DFT results

We ran r2SCAN on the vanadium arsenide V12As7 (P-6) and found that its mean atomic volume is 14 A^3/atom.
When the (11-21) surface of LaNiZn (P-62m) (ending in half a plane of Zn over Ni and, on the other side, ending in half a plane of Zn over 2 Ni) is calculated with r2SCAN, the average surface energy is 1.06 J m⁻² and the isotropic part of the mean tensile surface stress is 0.9 N/m.
We ran PET-OMat-S (machine-learned potential) on Sn2Ge2SeSTe2 (Pm) (under 3 GPa pressure) and found that its mean atomic volume is 26 A^3/atom.
When the strontium nickel palladium arsenide SrNiPdAs2 (I4/mmm) is calculated with r2SCAN, the bulk modulus B_0 is 100 GPa.